Computed values

Crystal; Space group; Functional; Result
C5WZr4; C2/m; r²SCAN; cell volume V (20 atoms) 247.4 Å³
Be2CdZnTe4; P3m1; MACE-MPA-0 (machine-learned potential); "cell volume V 223.0 Å³; number of formula units Z 1"
HgMnTe2; Cm; GGA-PBE; cell volume V (Z = 2) 273.6 Å³
scandium(III) selenide; Pnma; SevenNet-0 (machine-learned potential); "cell volume V 428.6 Å³; number of atoms in the cell 20"
cubic strontium fluoride; -; AFQMC; cell volume V (Z = 4) 193.7 Å³
YInHfTe5; I4mm; r2SCAN+rVV10; "cell volume V 466.4 Å³; number of atoms in the cell 16"
CsPb2ScO6; P-31m; r2SCAN+rVV10; "cell volume V 202.3 Å³; number of atoms in the cell 10"
CGePbSn; P3m1; DFT-LDA; "cell volume V 178.1 Å³; number of formula units Z 2; volume per atom 22.26 Å³"
Fe4LiO16P4; C2; r2SCAN+U; "cell volume V 1064 Å³; number of formula units Z 4"
GaIrV; I4mm; GGA-PBEsol; "cell volume V (6 atoms) 81.56 Å³; volume per atom 13.59 Å³"
AlEr3N; Pm-3m; r²SCAN; "cell volume V 103.0 Å³; number of atoms in the cell 5; volume per atom 20.61 Å³"
In2Ga5As7; R3m; GGA-PBEsol; "cell volume V (hexagonal axes) 1017 Å³; number of formula units Z 3; volume per atom 24.22 Å³"
GaMgNi2; P42/mmc; SOGGA; "cell volume V 200.9 Å³; number of atoms in the cell 16"
Al4PAs3; Pmm2; PBE+D3(BJ); "cell volume V 177.3 Å³; number of formula units Z 1"
Ca2S6Tl2U; C2/m; r2SCAN+rVV10; "cell volume V 605.7 Å³; number of formula units Z 2"
ordered PbS0.8Se0.2; R-3m; GGA-PBEsol; cell volume V (hexagonal axes, 30 atoms) 786.5 Å³
Po2SSeZn4; I-4; r²SCAN; cell volume V (16 atoms) 413.8 Å³
C2H9N4Te4P; Cc; r2SCAN+D3(BJ); "cell volume V 1325 Å³; number of formula units Z 4; volume per atom 16.57 Å³"
CaZn2WAs4; I-42m; vdW-DF2; "cell volume V 454.6 Å³; number of atoms in the cell 16"
AuCdKSe2; Cmme; r2SCAN+rVV10; "cell volume V 547.8 Å³; number of formula units Z 4; volume per atom 27.39 Å³"
AgCu2; P3112; r²SCAN; cell volume V (Z = 3) 121.0 Å³
Al2Cd3Ge3O12 garnet; -; r2SCAN+rVV10; "cell volume V (160 atoms) 1750 Å³; volume per atom 10.94 Å³"
As4Cd2GeSi; I-4; GGA-PBEsol; cell volume V (16 atoms) 388.7 Å³
Ba3Pd2Ga2; Immm; PET-OMAD-S (machine-learned potential); cell volume V (Z = 2) 403.5 Å³